Q: What does optB88-vdW give for MoRu2Al in Fm-3m?
A: The unit cell volume (Z = 4) is 231.0 Å³.

Task: estimate the r²SCAN+rVV10 result for antimony tetroxide in Pna21.
Answer: unit cell volume 308.4 Å³ and number of atoms in the cell 24

Q: What does PBEsol give for HfZr2Sc3CoBi2 in Amm2?
A: The unit cell volume is 383.9 Å³ and the number of formula units Z is 2.

Task: estimate the r²SCAN+rVV10 result for Mo6C5 in C2/m.
Answer: unit cell volume 247.4 Å³ and number of atoms in the cell 22

Q: What does optB86b-vdW give for boron monosulfide in P-3m1?
A: The unit cell volume is 55.48 Å³, the number of formula units Z is 2 and the volume per atom is 13.87 Å³.

Q: What does WC give for Ga2AlAs2Sb in P3m1?
A: The unit cell volume (Z = 2) is 303.2 Å³ and the volume per atom is 25.27 Å³.

Task: estimate the PET-OMat-S+D3(BJ) (machine-learned potential) result for InGa3TeSeS2 in Cm.
Answer: unit cell volume 414.8 Å³ and number of formula units Z 2

Task: estimate the PBEsol result for D03 Ta3W in Fm-3m.
Answer: unit cell volume (Z = 4) 273.1 Å³ and volume per atom 17.07 Å³

Task: estimate the PET-OMat-S (machine-learned potential) result for PtCu6 in R-3.
Answer: unit cell volume (hexagonal axes, Z = 3) 261.5 Å³

Task: estimate the r²SCAN result for SrZn2GeSi in I4mm.
Answer: unit cell volume 196.1 Å³ and number of atoms in the cell 10

Task: estimate the r²SCAN result for ScGa in Pm-3m.
Answer: unit cell volume (Z = 1) 37.24 Å³ and volume per atom 18.62 Å³

Q: What does r²SCAN give for Mn2Co3Si in P-3m1?
A: The unit cell volume (6 atoms) is 66.42 Å³ and the volume per atom is 11.07 Å³.

Task: estimate the r²SCAN result for Ga2NAs in P-4m2.
Answer: unit cell volume (Z = 1) 65.99 Å³

Task: estimate the r²SCAN+rVV10 result for Ac2NI3 in C2/m.
Answer: unit cell volume (Z = 4) 869.3 Å³

Task: estimate the PET-MAD-S 1.6 (machine-learned potential) result for Pd3AgHg3 in C2/m.
Answer: unit cell volume 492.4 Å³, number of formula units Z 4 and volume per atom 17.59 Å³

Q: What does HSE06 give for BeTa2O4 in P63/mmc?
A: The unit cell volume is 289.5 Å³ and the number of formula units Z is 4.

Task: estimate the PBEsol result for magnesium indium selenide in I-42m.
Answer: unit cell volume (14 atoms) 387.1 Å³

Task: estimate the HSE06 result for Hf4PdC3 in R-3m.
Answer: unit cell volume (hexagonal axes) 339.6 Å³ and number of atoms in the cell 24

Task: estimate the PET-OMAD-S (machine-learned potential) result for MgCu2-type ScAl2.
Answer: unit cell volume 426.3 Å³, number of atoms in the cell 24 and volume per atom 17.76 Å³

Task: estimate the r²SCAN+rVV10 result for Zn3PICl2 in Pm.
Answer: unit cell volume 177.9 Å³, number of atoms in the cell 7 and volume per atom 25.42 Å³

Q: What does r²SCAN give for Hf2TaCo4Ge2Si2 in Imm2?
A: The unit cell volume is 301.9 Å³ and the number of formula units Z is 2.

Task: estimate the r²SCAN result for MgZrSi in P4/nmm.
Answer: unit cell volume 111.1 Å³ and number of formula units Z 2

Task: estimate the HSE06 result for TaIr3Si2 in P4/mmm.
Answer: unit cell volume 82.69 Å³ and number of atoms in the cell 6

Q: What does r²SCAN give for GeSi2O6 in C2?
A: The unit cell volume (18 atoms) is 232.2 Å³.

Task: estimate the LDA result for Ta2Nb3VN6 in P3.
Answer: unit cell volume (12 atoms) 128.6 Å³ and volume per atom 10.72 Å³

Q: What does r²SCAN give for Re5Si3 in I4/mcm?
A: The unit cell volume is 432.3 Å³ and the number of formula units Z is 4.

Q: What does r²SCAN give for Cd6Zn6S9Te2Se in P31m?
A: The unit cell volume (24 atoms) is 580.3 Å³.

Q: What does HSE06 give for Ba8O(O2)7 in C2/m?
A: The unit cell volume (Z = 4) is 1574 Å³ and the volume per atom is 17.11 Å³.

Q: What does PBEsol give for Sr2SbCl in R-3m?
A: The unit cell volume (hexagonal axes, 12 atoms) is 400.0 Å³.

Task: estimate the PBEsol result for Ga2GeS in I-42d.
Answer: unit cell volume (Z = 4) 350.6 Å³ and volume per atom 21.91 Å³

Q: What does r²SCAN give for Ni4PdGaAs in P4/mmm?
A: The unit cell volume (7 atoms) is 88.27 Å³.

Q: What does r²SCAN+rVV10 give for CsErCuSe3 in Cmcm?
A: The unit cell volume is 673.2 Å³, the number of formula units Z is 4 and the volume per atom is 28.05 Å³.